Q: What does r2SCAN+rVV10 and r2SCAN give for Al₂CaTe₄ in P4/nbm, tetragonal?
A: The electron Fröhlich coupling constant is 0.751, the conduction-band polaron binding energy is 19 meV, the electron polaron effective mass is 0.31 mₑ, the Fröhlich coupling constant α for holes is 1.03, the polaron binding energy for holes is 27 meV and the polaron-renormalized hole effective mass is 0.62 mₑ.

Q: What does r²SCAN give for AuO in P2₁/c, monoclinic?
A: The electron Fröhlich coupling constant is 0.139, the conduction-band polaron binding energy is 7.6 meV, the electron polaron effective mass is 0.90 mₑ, the Fröhlich coupling constant α for holes is 0.119, the polaron binding energy for holes is 6.5 meV and the polaron-renormalized hole effective mass is 0.85 mₑ.

Q: What does r2SCAN+rVV10 and r2SCAN give for TaK₇As₄ in Pmn2₁, orthorhombic?
A: The electron Fröhlich coupling constant is 3.21, the conduction-band polaron binding energy is 62 meV, the electron polaron effective mass is 2.9 mₑ and the ⟨ħω_LO⟩ is 18 meV.

Q: What does r²SCAN give for BaIn2O4 in P21/c?
A: The electron Fröhlich coupling constant is 1.71, the conduction-band polaron binding energy is 84 meV, the electron polaron effective mass is 0.39 mₑ and the ⟨ħω_LO⟩ is 48 meV.

Q: What does r²SCAN give for ZnTb₂BaO₅ in Pnma, orthorhombic?
A: The electron Fröhlich coupling constant is 2.70, the conduction-band polaron binding energy is 163 meV, the Fröhlich coupling constant α for holes is 3.24, the polaron binding energy for holes is 197 meV and the ⟨ħω_LO⟩ is 58 meV.

Q: What does r²SCAN give for AlBa₂F₇ in C2/c, monoclinic?
A: The electron Fröhlich coupling constant is 4.86, the conduction-band polaron binding energy is 198 meV, the electron polaron effective mass is 2.0 mₑ and the ⟨ħω_LO⟩ is 38 meV.

Task: estimate the r²SCAN result for SrBPO5 in P3121.
Answer: electron Fröhlich coupling constant 2.86, conduction-band polaron binding energy 174 meV, electron polaron effective mass 0.89 mₑ, Fröhlich coupling constant α for holes 5.78 and ⟨ħω_LO⟩ 58 meV

Task: estimate the r²SCAN result for tetragonal perovskite SnTiO₃ in P4mm, tetragonal.
Answer: electron Fröhlich coupling constant 3.04, conduction-band polaron binding energy 167 meV, Fröhlich coupling constant α for holes 1.85, polaron binding energy for holes 100 meV, polaron-renormalized hole effective mass 0.82 mₑ and ⟨ħω_LO⟩ 53 meV

Task: estimate the r²SCAN result for HoAG (Al₅Ho₃O₁₂).
Answer: electron Fröhlich coupling constant 2.91, conduction-band polaron binding energy 224 meV, electron polaron effective mass 1.9 mₑ, Fröhlich coupling constant α for holes 4.17, polaron binding energy for holes 326 meV and polaron-renormalized hole effective mass 6.7 mₑ

Task: estimate the r2SCAN+rVV10 and r2SCAN result for NbCu₃Te₃Se in R3m, rhombohedral.
Answer: electron Fröhlich coupling constant 0.109, conduction-band polaron binding energy 2.3 meV, electron polaron effective mass 1.0 mₑ, Fröhlich coupling constant α for holes 0.070, polaron binding energy for holes 1.4 meV and polaron-renormalized hole effective mass 0.40 mₑ

Q: What does r²SCAN give for beta-SbO₂ in C2/c, monoclinic?
A: The electron Fröhlich coupling constant is 2.29, the conduction-band polaron binding energy is 144 meV, the electron polaron effective mass is 1.4 mₑ, the Fröhlich coupling constant α for holes is 3.23, the polaron binding energy for holes is 207 meV and the polaron-renormalized hole effective mass is 4.1 mₑ.

Task: estimate the r2SCAN+rVV10 and r2SCAN result for AgPSe₃ in C2/m, monoclinic.
Answer: electron Fröhlich coupling constant 0.523, conduction-band polaron binding energy 9.6 meV, electron polaron effective mass 0.63 mₑ, Fröhlich coupling constant α for holes 0.559, polaron binding energy for holes 10 meV and polaron-renormalized hole effective mass 0.74 mₑ

Task: estimate the r²SCAN result for Ca₅P₃O₁₂Br in P6₃/m, hexagonal.
Answer: electron Fröhlich coupling constant 2.86, conduction-band polaron binding energy 157 meV, electron polaron effective mass 0.90 mₑ and ⟨ħω_LO⟩ 53 meV

Task: estimate the r2SCAN+rVV10 and r2SCAN result for ZnC₆H₂O₄N₂·2H₂O in P-1, triclinic.
Answer: electron Fröhlich coupling constant 3.23, conduction-band polaron binding energy 184 meV, electron polaron effective mass 3.6 mₑ, Fröhlich coupling constant α for holes 3.71, polaron binding energy for holes 216 meV and polaron-renormalized hole effective mass 6.2 mₑ

Q: What does r²SCAN give for ordered Mg₀.₇₅Zn₀.₂₅S in P-43m, cubic?
A: The electron Fröhlich coupling constant is 0.822, the conduction-band polaron binding energy is 41 meV, the electron polaron effective mass is 0.31 mₑ, the Fröhlich coupling constant α for holes is 1.92, the polaron binding energy for holes is 98 meV and the polaron-renormalized hole effective mass is 2.2 mₑ.

Q: What does r²SCAN give for ZnMgGeO₄ in P4₁22, tetragonal?
A: The electron Fröhlich coupling constant is 1.30, the conduction-band polaron binding energy is 105 meV, the electron polaron effective mass is 0.40 mₑ, the Fröhlich coupling constant α for holes is 3.25, the polaron binding energy for holes is 271 meV and the polaron-renormalized hole effective mass is 4.2 mₑ.

Task: estimate the r²SCAN result for CuYCaSeS₂ in Cmcm, orthorhombic.
Answer: electron Fröhlich coupling constant 1.89, conduction-band polaron binding energy 64 meV, electron polaron effective mass 1.3 mₑ, Fröhlich coupling constant α for holes 2.01, polaron binding energy for holes 69 meV and polaron-renormalized hole effective mass 1.6 mₑ

Task: estimate the r²SCAN result for CuCaN in P4₂/mmc, tetragonal.
Answer: electron Fröhlich coupling constant 0.284, conduction-band polaron binding energy 13 meV, electron polaron effective mass 0.22 mₑ and ⟨ħω_LO⟩ 47 meV

Q: What does r²SCAN give for alpha-AlCuCl₄?
A: The electron Fröhlich coupling constant is 1.96, the conduction-band polaron binding energy is 51 meV, the electron polaron effective mass is 0.60 mₑ, the Fröhlich coupling constant α for holes is 5.96 and the ⟨ħω_LO⟩ is 26 meV.

Q: What does r2SCAN+rVV10 and r2SCAN give for BiYOS₂ in P4/nmm, tetragonal?
A: The electron Fröhlich coupling constant is 0.787, the conduction-band polaron binding energy is 25 meV, the electron polaron effective mass is 0.21 mₑ, the Fröhlich coupling constant α for holes is 0.782, the polaron binding energy for holes is 25 meV and the polaron-renormalized hole effective mass is 0.19 mₑ.

Task: estimate the r²SCAN result for Pb2(CO3)Br2 in P4/mbm.
Answer: electron Fröhlich coupling constant 3.52, conduction-band polaron binding energy 86 meV, electron polaron effective mass 1.1 mₑ, Fröhlich coupling constant α for holes 5.67 and ⟨ħω_LO⟩ 23 meV

Task: estimate the r²SCAN result for Zr₃In₂OF₁₂ in R-3m, rhombohedral.
Answer: electron Fröhlich coupling constant 24.7, Fröhlich coupling constant α for holes 13.7 and ⟨ħω_LO⟩ 37 meV

Q: What does r²SCAN give for zincblende ZnSe in F-43m, cubic?
A: The electron Fröhlich coupling constant is 0.377, the conduction-band polaron binding energy is 12 meV, the electron polaron effective mass is 0.13 mₑ, the Fröhlich coupling constant α for holes is 0.850, the polaron binding energy for holes is 26 meV and the polaron-renormalized hole effective mass is 0.81 mₑ.

Task: estimate the r²SCAN result for TaLa₂LiO₆ in P2₁/c, monoclinic.
Answer: electron Fröhlich coupling constant 4.66, conduction-band polaron binding energy 337 meV and ⟨ħω_LO⟩ 68 meV

Q: What does r²SCAN give for Li₂NaSb in Fm-3m, cubic?
A: The electron Fröhlich coupling constant is 0.771, the conduction-band polaron binding energy is 21 meV, the electron polaron effective mass is 0.32 mₑ, the Fröhlich coupling constant α for holes is 1.00, the polaron binding energy for holes is 28 meV and the polaron-renormalized hole effective mass is 0.54 mₑ.

Q: What does r²SCAN give for SrIn2O4 in Pnma?
A: The electron Fröhlich coupling constant is 1.26, the conduction-band polaron binding energy is 81 meV, the electron polaron effective mass is 0.34 mₑ and the ⟨ħω_LO⟩ is 63 meV.

Q: What does r²SCAN give for ScBaSe₂F in P4/mmm, tetragonal?
A: The electron Fröhlich coupling constant is 1.70, the conduction-band polaron binding energy is 58 meV, the electron polaron effective mass is 0.54 mₑ, the Fröhlich coupling constant α for holes is 1.77, the polaron binding energy for holes is 60 meV and the polaron-renormalized hole effective mass is 0.63 mₑ.

Task: estimate the r²SCAN result for TmKS₂ in R-3m, rhombohedral.
Answer: electron Fröhlich coupling constant 2.00, conduction-band polaron binding energy 74 meV, electron polaron effective mass 0.84 mₑ, Fröhlich coupling constant α for holes 2.32, polaron binding energy for holes 86 meV and polaron-renormalized hole effective mass 1.4 mₑ

Task: estimate the r2SCAN+rVV10 and r2SCAN result for PbSbF₇ in P-1, triclinic.
Answer: electron Fröhlich coupling constant 7.98, Fröhlich coupling constant α for holes 14.0 and ⟨ħω_LO⟩ 29 meV

Q: What does r2SCAN+rVV10 and r2SCAN give for Cs₂SiAs₂ in Ibam, orthorhombic?
A: The electron Fröhlich coupling constant is 1.91, the conduction-band polaron binding energy is 32 meV, the electron polaron effective mass is 1.1 mₑ, the Fröhlich coupling constant α for holes is 2.00, the polaron binding energy for holes is 33 meV and the polaron-renormalized hole effective mass is 1.1 mₑ.

Task: estimate the r2SCAN+rVV10 and r2SCAN result for PdCs₂Cl₄ in P4/mmm, tetragonal.
Answer: electron Fröhlich coupling constant 6.55 and ⟨ħω_LO⟩ 14 meV

Q: What does r2SCAN+rVV10 and r2SCAN give for CaSnH₁₂P₆O₁₂ in R-3, rhombohedral?
A: The electron Fröhlich coupling constant is 6.27, the Fröhlich coupling constant α for holes is 6.88 and the ⟨ħω_LO⟩ is 49 meV.